- Sc6MoO12 (space group R-3, no. 148), free holes: HSE06 + SOC peak τ-scaled power factor σS²/τ at 300 K 16 ×10¹⁰ W/(m K² s), peak τ-scaled power factor σS²/τ at 600 K 25 ×10¹⁰ W/(m K² s), peak τ-scaled power factor σS²/τ at 900 K 29 ×10¹⁰ W/(m K² s)
- AgCuIn2Se4 (space group I-42m, no. 121), free holes: r2SCAN + SOC (remark: The undoped crystal's own electrons and holes change the coefficient by 10 μV/K or more up to 10¹⁹ per cm³ at 300 K, up to 10²⁰ at 600 K and up to 10²⁰ at 900 K, and the second set's often at heavier doping and lower temperature too. Those values, of which some even have their sign reversed, hang on the gap, and on giving electrons and holes the same relaxation time. r2SCAN usually makes a gap too narrow. HSE06 gives these bands a gap of 0.59 eV) (S²σ/τ)_max at T = 300 K subject to abs(S) ≥ 100 μV/K 11 ×10¹⁰ W/(m K² s)
- hexagonal WO3 (space group P6/mmm), electrons: r2SCAN + SOC (remark: The undoped crystal's own electrons and holes change the coefficient by 10 μV/K or more up to 10¹⁸ per cm³ at 900 K, and the second set's often at heavier doping and lower temperature too. Those values hang on the gap, and on giving electrons and holes the same relaxation time. r2SCAN usually makes a gap too narrow. HSE06 gives these bands a gap of 1.68 eV) peak τ-scaled power factor σS²/τ at 300 K 18 ×10¹⁰ W/(m K² s), peak τ-scaled power factor σS²/τ at 600 K 39 ×10¹⁰ W/(m K² s), peak τ-scaled power factor σS²/τ at 900 K 58 ×10¹⁰ W/(m K² s)
- GeP2S6 (space group R3), electrons: HSE06 + SOC peak τ-scaled power factor σS²/τ at 300 K 15 ×10¹⁰ W/(m K² s), peak τ-scaled power factor σS²/τ at 600 K 27 ×10¹⁰ W/(m K² s), peak τ-scaled power factor σS²/τ at 900 K 32 ×10¹⁰ W/(m K² s)